{"formula": "Ca4YTe5", "sg": "I4/mmm", "xc": "r²SCAN+rVV10", "bulk elastic modulus [GPa]": 47}
{"formula": "CrIr3", "sg": "Pm-3m", "case": "(311) facet, 5.7 Å thin film", "xc": "r2SCAN", "⟨dNN⟩ [Å]": 2.590, "separation of the film's two opposite outermost atomic planes [Å]": 4.366, "minimum nearest-neighbour distance [Å]": 2.572}
{"formula": "ScCo2B2C", "sg": "I4/mmm", "xc": "r2SCAN", "L* (CIELAB colour)": 81, "CIELAB red-green coordinate a*": -2, "CIELAB b*": 9, "C*ab": 10}
{"formula": "YO(OH)", "sg": "P21/m", "case": "(001) surface", "xc": "band alignment in G0W0 (on r²SCAN's bands)", "surface IP (G0W0) [eV]": 6.21, "surface electron affinity from one-shot GW [eV]": -0.32}
{"formula": "SrSAt", "sg": "C2/m", "xc": "r²SCAN+rVV10", "effective mass of electrons at an angle of 19° to the crystallographic c axis [m₀]": 0.62, "electron effective mass along the b axis [m₀]": 1.1, "electron effective mass m* along a direction tilted 19° from the reciprocal axis a* [m₀]": 13}
{"formula": "MgHfO3", "sg": "R-3", "case": "(10-14) facet, a half layer of O termination above 2 O and MgHf", "xc": "r2SCAN", "occupied surface-state energy relative to the VBM [eV]": 0.71, "empty surface state depth below EC [eV]": 0.23, "half the trace of the surface stress tensor (tensile positive) [N/m]": 1.4}
{"formula": "Ti2InN MAX phase", "case": "(10-11) facet, a half layer of N termination above In", "xc": "r2SCAN", "vertical relaxation of surface nitrogen (negative towards the centre of the slab) [Å]": -0.26}
{"formula": "Ba3In2Sn4", "sg": "C2/m", "xc": "r2SCAN", "D(EF) with spin-orbit interaction [per eV per atom]": 0.13}
{"formula": "Hf3Ti2In", "sg": "Cmmm", "case": "(010) facet, 6.6 Å thin film", "xc": "r2SCAN", "work function [eV]": 3.9}
{"formula": "U2SnS6", "sg": "C2/m", "xc": "r²SCAN+rVV10", "electron effective mass along the b axis [m₀]": 7.7, "electron effective mass along a direction 11° from [10−1] [m₀]": 11, "electron effective mass along a direction 9° from [101] [m₀]": 21}
{"formula": "CoNi3Si6P2", "sg": "R-3m", "case": "interstitial H", "xc": "r2SCAN", "remark": "in a cell of 12 atoms", "binding energy of a single interstitial H atom [eV]": -1.03, "ΔV on adding one H atom [Å^3]": 11.2}
{"formula": "LaVxFe1−xO3 (x = 0.75)", "sg": "P2_1/c", "case": "randomly mixed alloy", "xc": "r²SCAN+U", "⟨dNN(V–O)⟩ [Å]": 2.01, "⟨dNN(Fe–O)⟩ [Å]": 2.02}
{"formula": "Sr3Sb2O", "sg": "Cmcm", "xc": "r²SCAN+rVV10", "average second-order on-site IFC of Sr atoms [N/m]": 89, "average second-order on-site IFC of Sb atoms [N/m]": 56, "average second-order on-site IFC of O atoms [N/m]": 121}
{"formula": "Y2SnSe", "sg": "Cmcm", "xc": "r2SCAN", "density [g/cm³]": 6.02, "energy relative to the most stable decomposition products [meV/atom]": 49, "atomisation energy per atom [eV atom⁻¹]": 4.94, "N(EF) [per eV per atom]": 0.45}
{"formula": "TiNb2Ru4Al", "sg": "R-3m", "case": "R-3m chemical order, 100% hetero-pairs", "xc": "r2SCAN", "unit-cell parameter a [Å]": 4.369, "unit-cell parameter c [Å]": 21.52, "density [g/cm³]": 9.315, "⟨dNN⟩ [Å]": 2.668}
{"formula": "Au2SnTe", "sg": "P2_1/m", "xc": "r²SCAN+rVV10", "absorption cross section per particle volume (C_abs/V) for a small sphere immersed in water, 400 to 700 nm [μm²/μm³]": 13, "absorption cross section per particle volume (C_abs/V) for a small sphere immersed in water, 700 to 1350 nm [μm²/μm³]": 3.0}